DFT results

At the PET-OMat-S (machine-learned potential) level, γ′-Pt3Al shows a unit cell volume of 60.14 Å³ and a number of atoms in the cell of 4.